Computed values

Sr2Pd2Mn2SiGe3 (C2, monoclinic) | HISS (remark: doubtful) | ΔE_mix vs. I-4m2 SrPdMnGe2 and I-4m2 SrPdMnSi2 -1.287 meV/atom